Simulation summary

| Formula | Space group | Functional | Volume of the unit cell [Å³] | Number of atoms in the cell |
|---|---|---|---|---|
| ordered Al₀.₅In₀.₅N | P-4m2 | PET-OMAD-S (machine-learned potential) | 51.18 | 4 |